cubic zinc selenide by AFQMC on cohesion (with the RPA's size correction) → cohesive energy by AFQMC 2.88 eV per atom, share of the cohesive energy that comes from correlation 39 %; vs measured: cohesive energy 2.585 eV per atom
ordered MgSe0.8S0.2 (Immm) by AFQMC on cohesion (with the RPA's size correction) → cohesive energy by AFQMC 3.691 eV per atom, share of the cohesive energy that comes from correlation 33 %